Compound  Space group  Case  Theory  Remark  Result
BaSrTe$_{4}$ (barium strontium telluride)  P4/nbm, tetragonal  -  r²SCAN+rVV10 shifted to the HSE06 gap  -  computed absorption onset relative to the band gap 0.97 eV; threshold energy for direct absorption of 10 per micrometer 2.23 eV; direct absorption coefficient at 589 nm 4.6 per μm; photovoltaic efficiency limit of a 0.5 μm film from direct optical transitions 9.7 %
Nb$_{12}$Sn$_{3}$Te (niobium tin telluride)  Pmmm, orthorhombic  -  r²SCAN  -  plasma frequency ω$_{p}$ 2.63 eV; √⟨v_F²⟩ 2.17 ×10⁵ m/s; product of electrical resistivity ρ and carrier mean free path λ 18.1 ×10⁻¹⁶ Ω m²; min. plasma freq. 2.54 eV; ω$_{p}$,max 2.69 eV; best-axis ρλ 17.4 ×10⁻¹⁶ Ω m²
Ti$_{4}$NbCN$_{4}$  I4/mmm, tetragonal  -  r²SCAN with the coupling to phonons  -  Sommerfeld constant γ from r2SCAN 18.04 mJ/(mol K²)
SrNb$_{2}$O$_{4}$ (strontium niobium oxide)  Pbcm, orthorhombic  Cl substitutional on O (Cl$_\text{O}$), 4d site at (0.49, 0.65, 0.25)  r²SCAN with HSE06 band edges  further charges may be stable  no. of unpaired electrons for defect charge +1 0.00; no. of unpaired electrons for defect charge 0 1; no. of unpaired electrons for defect charge -1 0.00